Compound & Space group & Functional & Remark & Result \\
\hline
tetragonal HgMn(SCN)$_{4}$ & I-4, tetragonal & r2SCAN & - & largest atomic moment 3.93 μB; magnetisation 0.00 T; lead of parallel spins over the best other order -1 meV per magnetic atom \\
tetragonal intermetallic Ti$_{4}$ReGa$_{3}$ & I4/mcm, tetragonal & PBE & - & largest atomic moment 0.26 μB; magnetisation 0.12 T; size of the spin polarisation at Fermi level 22 %; lead of parallel spins over the best other order 3 meV per magnetic atom \\
MnGe4Te5 & Cm & r2SCAN & - & largest atomic moment 4.43 μB; magnetisation 0.00 T; lead of parallel spins over the best other order -34 meV per magnetic atom \\
hexagonal NiNb$_{4}$S$_{8}$ (nickel niobium sulfide) & P6$_{3}$/mmc, hexagonal & r2SCAN & - & largest atomic moment 1.23 μB; magnetisation 0.09 T; size of the spin polarisation at Fermi level 7 %; lead of parallel spins over the best other order 29 meV per magnetic atom \\
rhombohedral Gd$_{2}$O$_{3}$ (gadolinia) & R-3c, rhombohedral & PBE & - & largest atomic moment 6.78 μB; magnetisation 0.00 T; lead of parallel spins over the best other order -10 meV per magnetic atom \\
rhombohedral EuHf(BO$_{3}$)$_{2}$ & R-3, rhombohedral & r2SCAN & the magnetic order is undecided & largest atomic moment 6.79 μB; magnetisation 0.67 T; lead of parallel spins over the best other order 0.0 meV per magnetic atom \\
LiMnSi2O6 & Cmce & r2SCAN+U & - & largest atomic moment 3.25 μB; magnetisation 0.00 T; lead of parallel spins over the best other order -3 meV per magnetic atom \\
CrF$_{5}$OZr & #63 & PBE & - & largest atomic moment 1.86 μB; magnetisation 0.00 T; lead of parallel spins over the best other order -173 meV per magnetic atom \\
tetragonal Co$_{3}$P (tricobalt phosphide) & I-4, tetragonal & r2SCAN & - & largest atomic moment 1.81 μB; magnetisation 1.03 T; size of the spin polarisation at Fermi level 51 %; lead of parallel spins over the best other order 43 meV per magnetic atom \\
trigonal UTi$_{2}$N$_{2}$ (uranium titanium nitride) & P-3m1, trigonal & r2SCAN & - & largest atomic moment 1.14 μB; magnetisation 0.07 T; size of the spin polarisation at Fermi level 39 %; lead of parallel spins over the best other order 69 meV per magnetic atom \\
rhombohedral LiTl$_{3}$MnCl$_{6}$ (lithium thallium manganese chloride) & R-3m, rhombohedral & r2SCAN+U+rVV10 & - & largest atomic moment 4.48 μB; magnetisation 0.00 T; lead of parallel spins over the best other order -1 meV per magnetic atom \\
tetragonal AmAsS & P4/nmm, tetragonal & r2SCAN & - & largest atomic moment 5.94 μB; magnetisation 1.07 T; size of the spin polarisation at Fermi level 92 %; lead of parallel spins over the best other order 6 meV per magnetic atom \\
monoclinic HgIr$_{2}$O$_{6}$ (mercury iridium oxide) & C2/m, monoclinic & r2SCAN & - & largest atomic moment 0.64 μB; magnetisation 0.00 T; lead of parallel spins over the best other order -50 meV per magnetic atom \\
K2RuSbO6 & R3 & r2SCAN & - & largest atomic moment 1.57 μB; magnetisation 0.00 T; lead of parallel spins over the best other order -18 meV per magnetic atom \\
orthorhombic Rb$_{2}$FeO$_{3}$ (rubidium iron oxide) & Cmcm, orthorhombic & r2SCAN+U & - & largest atomic moment 3.03 μB; magnetisation 0.00 T \\
Cr4NbN5 & P-6m2 & r2SCAN & - & largest atomic moment 2.24 μB; magnetisation 0.00 T \\